r2SCAN+rVV10 run on monoclinic LiSrGdSe₃ in #12 finished: highest spin moment in any atom-centred sphere = 6.98 μ_B